DFT results

GdReH9 (gadolinium rhenium hydride) [P63/mmc]
functional: r2SCAN
electron density of states mass: 2.8 m_e
effective density of conduction states at 300 K: 1.1e+20 per cm³
distance to the next conduction band of its spin: 0.08 eV
hole mass: 3.3 m_e
hole density of states mass: 7.8 m_e
effective density of valence states at 300 K: 5.5e+20 per cm³

intermetallic Zr2AgIn [Cmmm]
functional: r2SCAN
volume: 21 Å³/atom

NaAlF4 [Cmcm], holes
functional: HSE06 + SOC
Seebeck coefficient at 600 K (doping 1e+18 per cm³): 811 μV/K
Seebeck coefficient at 600 K (doping 1e+19 per cm³): 612 μV/K
Seebeck coefficient at 600 K (doping 1e+20 per cm³): 414 μV/K
Seebeck coefficient at 600 K (doping 1e+21 per cm³): 216 μV/K

GaAs0.25Sb0.75/In0.75Al0.25As interface, (110) orientation, at the in-plane lattice constant of GaAs0.25Sb0.75
functional: HSE06 + SOC
electron barrier from the first layer into the second: -0.387 eV
hole barrier from the first layer into the second: 0.640 eV
theoretical first layer's gap: 0.564 eV
theoretical second layer's gap: 0.818 eV

MgTi2Ir3 [P4/mmm]
functional: HISS
density of states within about 0.2 eV of the Fermi level: 0.320 states/eV per atom

4H-AlN
functional: r2SCAN
largest Pockels coefficient: 1.74 pm/V
largest n3r: 15.5 pm/V
largest n3r over the permittivity along the field: 1.82 pm/V

NaHSO4 [P21/c], holes
functional: HSE06 + SOC
remark: The holes are so heavy that they may hop rather than move in bands, which the calculation assumes
Seebeck coefficient at 900 K (doping 1e+18 per cm³): 850 μV/K
Seebeck coefficient at 900 K (doping 1e+19 per cm³): 652 μV/K
Seebeck coefficient at 900 K (doping 1e+20 per cm³): 453 μV/K
Seebeck coefficient at 900 K (doping 1e+21 per cm³): 252 μV/K

LiCuAl2Se4 (lithium copper aluminum selenide) [I-42m]
functional: OFR2
theoretical smallest direct gap: 1.589 eV

Fe8Co4PbGe3 (iron cobalt lead germanide) [P-43m]
functional: r2SCAN
net moment: 1.5 μB/atom

Sr3UO6 (strontium uranium oxide) [P21/c]
functional: r2SCAN
mean phonon frequency (Sr): 137 cm-1
mean phonon frequency (U): 168 cm-1
mean phonon frequency (O): 352 cm-1

HfPtGe [Pnma]
functional: r²SCAN + SOC
remark: The undoped crystal's own electrons and holes change the coefficient by 10 μV/K or more up to 10²⁰ per cm³ at 300 K, up to 10²¹ at 600 K and up to 10²¹ at 900 K, and the second set's often at heavier doping and lower temperature too. Those values, of which some even have their sign reversed, hang on the overlap, and on giving electrons and holes the same relaxation time. HSE06 gives these bands no gap
undoped Seebeck coefficient (a, 300 K): 24 μV/K
undoped Seebeck coefficient (a, 600 K): 50 μV/K
undoped Seebeck coefficient (a, 900 K): 46 μV/K
undoped Seebeck coefficient (b, 300 K): -40 μV/K
undoped Seebeck coefficient (b, 600 K): -48 μV/K
undoped Seebeck coefficient (b, 900 K): -47 μV/K

intermetallic BaSrAuZn [F-43m]
functional: r2SCAN
volume: 31 Å³/atom

CsAgO (cesium silver oxide) [I4/mmm], strontium replacing silver, optimal growth conditions for forming the defect
functional: r²SCAN+rVV10 with HSE06 band edges
formation energy with Fermi level in mid gap: 2.52 eV

K2EuBe2F8 (potassium europium beryllium fluoride) [R-3m]
functional: r2SCAN
distance to the next valence band of its spin: 0.00 eV

CsCa(CO3)F [P-62m], temp. 300 K
functional: r2SCAN
lattice thermal conductivity (a): 1.5 W/(m K)
lattice thermal conductivity (b): 1.5 W/(m K)

Hf3PdPt2Zn2Al [Amm2]
functional: r2SCAN
reflectance (450 nm): 55 %
reflectance (550 nm): 56 %
reflectance (633 nm): 54 %
reflectance (650 nm): 53 %

Ba3TeSe2 [Immm]
functional: r²SCAN+rVV10
mean Bader basin volume (Ba): 29.0 Å³
mean Bader basin volume (Te): 53.3 Å³
mean Bader basin volume (Se): 45.1 Å³

Nb2PdNiZn2In2 [P-4m2]
functional: PBEsol
lowest optical phonon at the zone centre (negative if imaginary): 64.20 cm⁻¹

CeAg2ZnF8 [P-1]
functional: r²SCAN shifted to the HSE06 gap
theoretical onset above band gap: 0.09 eV
onset of direct absorption at 10 per μm: 2.05 eV
direct absorption at 589 nm: 20 per μm
efficiency of an ideal solar cell 0.5 μm thick by direct absorption: 22.7 %

La5Ge2Sb [I4/mcm]
functional: r2SCAN
nearest neighbours (La–Ge): 3.07 Å
nearest neighbours (La–Sb): 3.52 Å

tetragonal Hf3Ge (100)/tetragonal WO3 (001) stack
functional: r²SCAN+rVV10
shortest distance across: 2.07 Å
interface dipole: -2.45 eV

Rb2VF4 (rubidium vanadium fluoride) [I4/mmm], parallel spin configuration
functional: PBEsol
lattice constant a: 4.146 Å
lattice constant c: 13.71 Å
density: 4.196 g/cm³
mean distance to the nearest neighbour: 2.274 Å

Co2OS [I-42d]
functional: PBEsol
remark: not the ground state; doubtful
density of states within about 0.2 eV of the Fermi level: 0.990 states/eV per atom

LaLuO3 (lanthanum lutetium oxide) [Pnma]
functional: r2SCAN
highest phonon frequency: 633 cm-1
mean phonon frequency: 274 cm-1
Debye temperature of the mean phonon frequency: 526 K
widest phonon gap: 54 cm-1
zero point energy: 51.0 meV/atom
isochoric specific heat at 298 K: 0.290 J/(g K)

intermetallic ZrNb7 [R-3m]
functional: r2SCAN
wavelength (dip in reflectance): 560 nm
reflectance (dip in reflectance): 51 %

La2Pd2Si (lanthanum palladium silicide) [Immm]
functional: r2SCAN
field gradient Vzz (La): 8.16 ×10²¹ V/m²
field gradient's asymmetry (La): 0.37
quadrupole coupling size (La): 40.7 MHz
highest NQR line (La): 8.59 MHz
field gradient Vzz (Pd): 21.1 ×10²¹ V/m²
field gradient's asymmetry (Pd): 0.07

YAlB2O6 [C2/c]
functional: DD-RSH-CAM with spin-orbit coupling
theoretical band gap: 9.7 eV

HfTiSi2 (hafnium titanium silicide) [P21/m]
functional: r2SCAN
states at the Fermi level per eV per atom of its element (Hf 5d): 0.28
states at the Fermi level per eV per atom of its element (Ti 3d): 0.46
states at the Fermi level per eV per atom of its element (Si 3p): 0.049

Li2AuPO4 [Pmn21]
functional: HSE06
theoretical least direct gap: 4.61 eV
density: 5.29 g/cm³
energy above competing phases: 136 meV/atom

Ca6AlN5 [P63/mcm]
functional: r²SCAN + SOC
remark: The undoped crystal's own electrons and holes change the coefficient by 10 μV/K or more up to 10¹⁹ per cm³ at 900 K, and the second set's often at heavier doping and lower temperature too. Those values, of which some even have their sign reversed, hang on the gap, and on giving electrons and holes the same relaxation time. r2SCAN usually makes a gap too narrow
undoped conductivity over relaxation time (a, 600 K): 0.00092 ×10¹⁸ per Ω m s
undoped conductivity over relaxation time (a, 900 K): 0.036 ×10¹⁸ per Ω m s
undoped conductivity over relaxation time (c, 600 K): 0.0012 ×10¹⁸ per Ω m s
undoped conductivity over relaxation time (c, 900 K): 0.048 ×10¹⁸ per Ω m s

CsYLuF7 [Amm2]
functional: SevenNet-0 (machine-learned potential)
volume: 18 Å³/atom

intermetallic Sc2Ga8Al [P4/mmm], neutral aluminum vacancy, 44-atom supercell, referenced to the pure elements
functional: PET-OMAD-S (machine-learned potential)
defect formation energy: 0.2 eV